DFT results

r²SCAN predicts that Rh2ZnSn (P4/mmm, tetragonal) has a partial DOS of Rh 4d states at EF per eV and Rh atom of 0.38, a partial DOS of Zn 3d states at EF per eV and Zn atom of 0.007, a partial DOS of Sn 5s states at EF per eV and Sn atom of 0.059 and a partial DOS of Sn 5p states at EF per eV and Sn atom of 0.19.

r²SCAN predicts that CaTa6Sn6 (P6/mmm, hexagonal) has a real part of the dielectric function at 633 nm of 2.2 and an ε2 at 633 nm of 19.

r²SCAN predicts that beta-diniobium nitride has an e-ph-limited resistivity at 300 K, minimised over current direction of 27.25 μΩ cm.

r²SCAN gives Ce5PuP6 (C2/m) a calculated energy gap of 0.00 eV.

HSE predicts that CaCrO2Br (C2/m, monoclinic) has a calculated energy gap of 4.00 eV.

r2SCAN+rVV10 gives the Mg(10-11)/MgWO4(110) interface a minimum interfacial distance of 1.93 Å and a dipole potential step across the interface of -1.15 eV.

r2SCAN+rVV10 gives the ScB2(10-11)/Zr2N2S(0001) interface a minimum interfacial distance of 1.47 Å and a dipole potential step across the interface of -0.43 eV.

r2SCAN+U+rVV10 predicts that Mn2SiO3(OH)2·H2O (Pca2_1, orthorhombic) has an AFM–PM transition temperature TN of 10 K, a magnetic ordering temperature in the mean-field approximation of 67 K, a Curie-Weiss temperature θCW of -83 K, a spin-wave bandwidth of 7.4 meV and a maximum spin wave speed c_max of 2.2 km/s.

r²SCAN predicts that Sc3RuRh2Si3 (Amm2, orthorhombic) has a number of 3d electrons per scandium atom in filled states of 1.9, a barycentre of the filled part of the Sc 3d band referenced to the Fermi energy of -2.24 eV, a number of 4d electrons per ruthenium atom in filled states of 7.5, a barycentre of the filled part of the Ru 4d band referenced to the Fermi energy of -2.48 eV, a number of 4d electrons per rhodium atom in filled states of 8.3 and a barycentre of the filled part of the Rh 4d band referenced to the Fermi energy of -2.98 eV.

LDA predicts that the (010) surface of Cs2Se (Fdd2) (4.8 Å film) has an E_vac − E_CBM of 1.38 eV.

MACE-MPA-0 (machine-learned potential) gives Mn substituting for Ta in TaZn3 (P4/mmm) (1 in 8) a substitutional energy of 0.27 eV.

r2SCAN+U predicts that Ag3NiNbO5 (P-1, triclinic) (remark: the magnetic order is undecided) has a magnetic moment of 0.00 μB/atom.

r²SCAN gives ScCo2RhC (P4/mmm, tetragonal) a partial DOS of Sc 3d states at EF per eV and Sc atom of 0.024, a partial DOS of Co 3d states at EF per eV and Co atom of 0.31, a partial DOS of Rh 4d states at EF per eV and Rh atom of 0.16 and a partial DOS of C 2p states at EF per eV and C atom of 0.042.

EAM (force field) predicts that Pt8Zr (I4/mmm, tetragonal) has a second-order elastic constant C44 of 40.38 GPa, a Hill-averaged Poisson ratio of 0.430, a longitudinal wave velocity of the polycrystalline aggregate of 3.587 km/s, an aggregate shear-wave velocity VS of 1.259 km/s and an elastic Debye temperature θD of 169.2 K.

r²SCAN gives YScPt4Ga2 (P-6m2, hexagonal) a ρλ along the worst axis of 22.0 ×10⁻¹⁶ Ω m².

r²SCAN gives Pd7InP2Te2 (I4/mmm, tetragonal) a C11 of 173 GPa, a C12 of 118 GPa, a C13 of 78.8 GPa, a C33 of 194 GPa, a C44 of 30.4 GPa and a C66 of 86.4 GPa.

r²SCAN predicts that K2PtH6 (potassium hexahydridoplatinate) (Fm-3m, cubic) has a static k value of 5.2.

GGA-PBEsol predicts that Lu2AgC (R-3m, rhombohedral) has a second-order elastic constant C13 of 67.84 GPa, a second-order elastic constant C33 of 119.3 GPa, a second-order elastic constant C44 of 41.10 GPa, a free-carrier plasma energy averaged over all directions of 3.982 eV, a Drude plasma frequency for light polarized in the basal plane of 4.265 eV and an unscreened plasma frequency along c of 3.343 eV.

r²SCAN gives Pt7Sn (Fm-3m, cubic) a density of electronic states g(E) within roughly 0.2 eV on either side of the Fermi level of 1.075 states/eV per atom, a polycrystalline shear modulus in the Voigt-Reuss-Hill approximation of 51.14 GPa, an E_Hill of 143.5 GPa, a second-order elastic constant C11 of 303.7 GPa, a second-order elastic constant C12 of 216.6 GPa and a second-order elastic constant C44 of 56.92 GPa.

r2SCAN+D3(BJ) gives CuSe (Pmmn) (on the lattice of CuTe) a lowest Γ-point phonon frequency excluding acoustic modes (imaginary reported as negative) of 96.84 1/cm.

r²SCAN predicts that Nb2PdAl3 (P6_3/mmc, hexagonal) has a ρλ along the worst axis of 48.1 ×10⁻¹⁶ Ω m².

r²SCAN gives BaBeSiO4 (Cm, monoclinic) (remark: signs depend on the cell's orientation) a r13 of 1.50 pm/V, a r23 of 1.47 pm/V, a r53 of 1.37 pm/V and a r21 of 1.27 pm/V.

r²SCAN gives SrPb2PtO6 (P21/c) an interband ε2 at 0.5 eV of 24, an interband ε2 at 0.75 eV of 6.0, an interband ε2 at 1 eV of 3.0, an interband ε2 at 1.25 eV of 4.7, an interband ε2 at 1.5 eV of 5.6 and an interband ε2 at 2 eV of 2.0.

r²SCAN predicts that Bi7Cu4S12 (C2/m, monoclinic) has a number of 6s electrons per bismuth atom in filled states of 1.9, a barycentre of the filled part of the Bi 6s band referenced to the Fermi energy of -11.78 eV, a number of 6p electrons per bismuth atom in filled states of 2.3, a number of 3d electrons per copper atom in filled states of 9.7, a barycentre of the filled part of the Cu 3d band referenced to the Fermi energy of -2.69 eV and a number of 3p electrons per sulfur atom in filled states of 4.7.

r2SCAN+rVV10 predicts that C3H8ClNO2 (P2_1/c, monoclinic) has an absolute value of eQV_zz/h at the chlorine nucleus of 4.96 MHz and a highest Cl NQR frequency of 2.73 MHz.

HSE gives Pb3RuFe2O9 (P4/mmm) a calculated energy gap of 0.00 eV.

r2SCAN+rVV10 gives C28H40N2 (P-1, triclinic) a minimum C–H interatomic distance of 1.08 Å, a minimum C–N interatomic distance of 1.28 Å and a C–C nearest-neighbor distance of 1.39 Å.

r2SCAN+rVV10 with HSE06 band edges predicts that S vacancy in GeAsS (Pnna) (remark: further charges may be stable) has a zero-phonon energy for hole capture at a centre of charge -1 of 1.81 eV, a Franck–Condon relaxation energy on hole trapping by the -1 charge state of 0.22 eV, an avg. phonon energy (h⁺ capture at q = -1) of 21 meV, a lower bound on the HR factor for hole capture at charge -1 of 10.4, a classical energy barrier for hole capture by multiphonon emission at charge -1 of 2.81 eV and a peak emission energy Eem for hole capture at charge -1 (if radiative) of 1.59 eV.

r2SCAN+rVV10 gives V2Ru (I4/mmm, tetragonal) a magnetic moment of 0.00 μB/atom.

r2SCAN+SOC predicts that Ni2RhPd (P4/mmm, tetragonal) has an orbital contribution to the Ni magnetic moment with spins oriented along the c axis of 0.068 μ_B and an orbital moment of Ni for a-axis magnetisation of 0.058 μ_B.

r2SCAN with HSE06 band edges predicts that F on S's site in Cu6As4S9 (P1) (site 1a at 0.25 0.49 1.01) (remark: further charges may be stable) has a zero-phonon line for electron capture in charge state 0 of 0.80 eV and a lattice reorganization energy λ (e⁻ capture, initial q = 0) of 0.86 eV.

r2SCAN+U gives Ba4YMn3O12 (R-3m, rhombohedral) a mean Ba Bader volume of 22.6 Å3, a mean Y Bader volume of 11.6 Å3, a mean Mn Bader volume of 6.5 Å3 and a mean O Bader volume of 13.0 Å3.